Simulation summary

monoclinic BaSr3In2O6Cl2 (Pm, #6) / r2SCAN+rVV10 / unit-cell volume 253.8 Å³ / number of formula units Z 1
tetragonal BaAg2Sn2 (I4/mmm, #139) / TM (remark: doubtful: the cell isn't fully relaxed) / unit-cell volume (10 atoms) 260.1 Å³
MnS2 (P63/mmc) / r2SCAN+D3(BJ) (remark: doubtful: it relaxed to a cell whose proportions differ from the given one's by over 8%) / unit-cell volume 106.8 Å³ / number of formula units Z 2
tetragonal aluminium nitride (AlN) (P4_2/mnm, #136) / SCAN+rVV10 / unit-cell volume 85.94 Å³ / number of atoms in the cell 8 / volume per atom 10.74 Å³
β-sodium aluminum dioxide / DFT-r2SCAN / unit-cell volume (16 atoms) 195.8 Å³
In2PAs (P-4m2) / DFT-r2SCAN / unit-cell volume 216.7 Å³ / number of formula units Z 2
NbSbO4Cl2 (Pm) / r2SCAN+rVV10 / unit-cell volume (Z = 1) 143.9 Å³
KLuS2 (P-3m1) / r2SCAN+D3(BJ) / unit-cell volume (Z = 1) 98.18 Å³